formula	symmetry	method	lowest ω_opt(Γ) (< 0 if imaginary) [cm^-1]
Co1 Ni4 Pd1	Cmmm, No. 65	PBEsol	156.8